CoWF6 (#148)
functional: PET-OMat-S (machine-learned potential)
unit cell volume (hexagonal axes, Z = 3): 355.4 Å³

BaMg8Hg16Cd7S32 (#121)
functional: HSEsol
unit cell volume: 3145 Å³
number of formula units Z: 2

PaPtSi (#109)
functional: r2SCAN
unit cell volume: 237.6 Å³
number of formula units Z: 4

Sr2HfSnO6 (#12)
functional: AM05
unit cell volume: 271.1 Å³
number of formula units Z: 2
volume per atom: 13.55 Å³

Ti3Fe2Ga (P4/mmm)
functional: PBEsol
unit cell volume (Z = 1): 80.59 Å³
volume per atom: 13.43 Å³

BaSeO4 (#216)
functional: PBEsol
unit cell volume (Z = 4): 430.3 Å³

CsMgF3 (#221)
functional: PBEsol
unit cell volume: 73.09 Å³
number of formula units Z: 1
volume per atom: 14.62 Å³

NiCo2Si6 (#164)
functional: PBEsol
unit cell volume: 113.3 Å³
number of atoms in the cell: 9
volume per atom: 12.59 Å³

Y2PtZn (#38)
functional: r2SCAN
unit cell volume (8 atoms): 181.4 Å³
volume per atom: 22.68 Å³

B19′ NiTi
functional: PBEsol
unit cell volume: 53.14 Å³
number of formula units Z: 2

Na5FeCl8 (#65)
functional: r²SCAN+U+rVV10
unit cell volume (28 atoms): 666.7 Å³
volume per atom: 23.81 Å³

Cs2CaF4 (#139)
functional: r²SCAN+rVV10
unit cell volume: 292.9 Å³
number of atoms in the cell: 14

Sr2ZrSnO6 (#25)
functional: PBEsol
unit cell volume: 137.9 Å³
number of formula units Z: 1

Zn4SSe2Te (P3m1)
functional: PET-OMat-S (machine-learned potential)
unit cell volume: 193.6 Å³
number of formula units Z: 1

InGaPAs (P3m1)
functional: r2SCAN
unit cell volume: 97.00 Å³
number of formula units Z: 1

CsBiTa2O7 (Pmm2)
functional: r2SCAN
unit cell volume: 175.8 Å³
number of atoms in the cell: 11
volume per atom: 15.98 Å³